DFT results

Compound  Space group  System  Method  Softest optical mode frequency at q = 0 (negative if unstable) [cm^-1]
PdSb2  Pnnm  +1.2% uniaxial strain along [010]  DFT-r2SCAN  73.61
BaCu$_4$As$_2$  R$\bar{3}$m  -  DFT-r2SCAN  48.72